Computed values

| formula | symmetry | system | functional | remark | result |
|---|---|---|---|---|---|
| Ca2Mn2O5 | Ima2 | - | r²SCAN+U | - | net spin moment 0.89 μB/atom |
| Ba2CaPt4Zn3 | P-4m2, No. 115 | - | r2SCAN | - | 11 component of the elastic stiffness tensor in Voigt notation 94.8 GPa; 12 component of the elastic stiffness tensor in Voigt notation 39.5 GPa; 13 component of the elastic stiffness tensor in Voigt notation 67.7 GPa; 33 component of the elastic stiffness tensor in Voigt notation 107 GPa; 44 component of the elastic stiffness tensor in Voigt notation 21.2 GPa; 66 component of the elastic stiffness tensor in Voigt notation 6.2 GPa |
| Co2Pt2PdMn2Ni | C2/m, No. 12 | - | PBEsol | - | atomic volume 12.7 Å^3/atom |
| Ca2RuGa3 | P63/mmc | - | r2SCAN | - | reflectivity at 450 nm 56 %; reflectivity at 550 nm 53 %; reflectivity at 633 nm 53 %; reflectivity at 650 nm 53 % |
| Ca3NiPd | P21/m, No. 11 | - | r2SCAN | metallic, and in good metals electrons carry most of the heat | bulk modulus divided by modulus of rigidity 2.47; longitudinal speed of sound 4.11 km s⁻¹; transverse sound velocity 2.11 km s⁻¹; Debye-averaged speed of sound 2.36 km s⁻¹; Debye temperature 241 K; κ_min 0.54 W/(m·K) |
| tiemannite (HgSe) | - | [001]–[110] shear strain: +3% | WC | - | strain energy per atom 1.597 meV atom⁻¹; τ 0.604 GPa |
| Sr(H2PO2)2(110) surface | C2/c, No. 15 | outermost layer H, subsurface half a layer of O and P | r²SCAN+rVV10 | - | γ_surf 0.38 J m-2 |
| LuVO4(100)/CaMg2N2(0001) | - | - | r²SCAN+rVV10 with HSE06 band edges | - | VBO (LuVO4 − CaMg2N2) -3.64 eV; CBO (LuVO4 − CaMg2N2) -2.52 eV |
| Sr6GeO8 | Fm-3m, No. 225 | electrons in the conduction band | r²SCAN + SOC | - | Seebeck coefficient α for a doping density of 1e+18/cm³ at 900 K -521 uV/K; Seebeck coefficient α for a doping density of 1e+19/cm³ at 900 K -325 uV/K; Seebeck coefficient α for a doping density of 1e+20/cm³ at 900 K -146 uV/K |
| In6AlAs6Bi | R3m, No. 160 | - | SevenNet-l3i5 (machine-learned potential) | - | Voigt–Reuss–Hill shear modulus 18.71 GPa; VRH-averaged elastic modulus E 49.53 GPa; elastic tensor component C11 72.35 GPa; elastic tensor component C12 34.01 GPa; elastic tensor component C13 32.07 GPa; elastic tensor component C33 81.56 GPa |
| InGa7Te2Se6 | P3m1, No. 156 | +2.4% biaxial strain in (0001), no Poisson relaxation | rev-vdW-DF2 | - | strain energy per atom 8.472 meV atom⁻¹; half-trace of the in-plane stress tensor (compression negative) 2.069 GPa |
| LiAgC2 | P-6m2 | - | r2SCAN | - | m_e* (∥ ab) 0.41 m_e; electron effective mass along the c axis 0.26 m_e |
| YNiAl6 | P4/mmm | - | r2SCAN | - | CIE 1976 lightness 80; CIELAB a* 1; b* -1; chroma in the CIE L*a*b* colour space 1 |
| Mg2Cd2Te3Se(101) surface | C2, No. 5 | outermost layer Mg2Cd2Te3Se, subsurface Mg2Cd2Te3Se, from the bulk band edges | r²SCAN+rVV10 | - | surface ionization potential (IP) 5.90 eV |
| Ti6CoZn5 | Immm, No. 71 | - | r2SCAN | - | V_zz(Co) 1.15 ×10²¹ V/m²; η_Q(Co) 0.13; Co quadrupolar coupling magnitude 11.7 MHz; highest nuclear quadrupole resonance frequency of cobalt 2.49 MHz |
| MgTa2N4 | Cmcm, No. 63 | - | r²SCAN+rVV10 | - | shear modulus G 105 GPa; E-modulus 272 GPa |
| Cu3Ag | C2/m, No. 12 | - | r2SCAN | - | 46 component of the elastic stiffness tensor in Voigt notation -8.2 GPa |
| vacancy-ordered double perovskite Rb2TiBr6 | - | Sb atom occupying a Ti lattice site, 1 of 4 replaced | r2SCAN | - | ΔE_sub 4.12 eV |
| Y2Cl3 | C2/m, No. 12 | valence-band holes | r²SCAN + SOC | The undoped crystal's own electrons and holes change the coefficient by 10 μV/K or more up to 10¹⁸ per cm³ at 600 K and up to 10²⁰ at 900 K, and the second set's often at heavier doping and lower temperature too. Those values, of which some even have their sign reversed, hang on the gap, and on giving electrons and holes the same relaxation time. r2SCAN usually makes a gap too narrow. HSE06 gives these bands a gap of 1.22 eV | peak relaxation-time-normalized power factor at room temperature 9.5 ×10¹⁰ W/(m K² s); peak relaxation-time-normalized power factor at 600 K 8.7 ×10¹⁰ W/(m K² s); peak relaxation-time-normalized power factor at 900 K 7.1 ×10¹⁰ W/(m K² s) |
| LaY14Sc | P4/mmm, No. 123 | - | r2SCAN | - | intraband plasma frequency 2.26 eV; root-mean-square Fermi velocity 2.08 ×10⁵ m/s; ρλ 21.7 ×10⁻¹⁶ Ω m²; ħω_p,min 2.19 eV; plasma frequency along the direction where it is highest 2.30 eV; ρλ product along the best axis 21.1 ×10⁻¹⁶ Ω m² |
| LiBeAs | P4/nmm, No. 129 | (100) biaxial strain, ε = +3% | PBEsol | - | lowest optical-branch frequency at the BZ center (negative for an imaginary mode) 110.4 1/cm; mean phonon thermal conductivity κ_ph at a temperature of 300 K 6.003 W/(m·K); κ_ph(300 K) perpendicular to the c axis 7.884 W/(m·K); phonon thermal conductivity along the c-axis at room temperature 2.241 W/(m·K); isotropic average of the lattice thermal conductivity tensor at room temperature in the absence of isotopic disorder 6.011 W/(m·K) |
| Pd7In | I4/mmm | - | r2SCAN | - | 11 component of the elastic stiffness tensor in Voigt notation 193 GPa; 12 component of the elastic stiffness tensor in Voigt notation 168 GPa; 13 component of the elastic stiffness tensor in Voigt notation 158 GPa; 33 component of the elastic stiffness tensor in Voigt notation 200 GPa; 44 component of the elastic stiffness tensor in Voigt notation 74.0 GPa; 66 component of the elastic stiffness tensor in Voigt notation 76.2 GPa |
| Ca3SnTe4 | P4/mmm, No. 123 | electrons in the conduction band | r²SCAN + SOC | The undoped crystal's own electrons and holes change the coefficient by 10 μV/K or more up to 10¹⁸ per cm³ at 900 K, and the second set's often at heavier doping and lower temperature too. Those values hang on the gap, and on giving electrons and holes the same relaxation time. r2SCAN usually makes a gap too narrow. HSE06 gives these bands a gap of 0.86 eV | (S²σ/τ)_max at room temperature subject to abs(S) ≥ 100 μV/K 8.2 ×10¹⁰ W/(m K² s); (S²σ/τ)_max at T = 600 K subject to abs(S) ≥ 100 μV/K 44 ×10¹⁰ W/(m K² s) |
| cubic diamond (C) | - | substitutional Mg atom, optimal growth conditions for forming the defect | r²SCAN with HSE06 band edges | - | formation energy at the VBM for charge state 0 11.28 eV; formation energy at the VBM for charge state -1 13.54 eV; formation energy at the VBM for charge state -2 16.68 eV |